Computed values

At the hybrid DFT (HSE06) level, tetragonal HfMo5Ge2 (space group No. 115) shows a volume of the conventional unit cell (Z = 1) of 123.6 Å³.